formula  symmetry  functional  peak forward tunnelling current [log₁₀ of A/cm²]  tunnelling resistance at zero bias [log₁₀ of Ω cm²]  tunnelling current at a reverse bias of 0.3 V [log₁₀ of A/cm²]
AgInGeSe4  I-4  Kwant, on bands from HSE06 with spin-orbit coupling  2.3  -3.8  4.1
tetragonal KMgP  P4/nmm  Kwant, on bands from HSE06 with spin-orbit coupling  -5.3  3.2  -1.17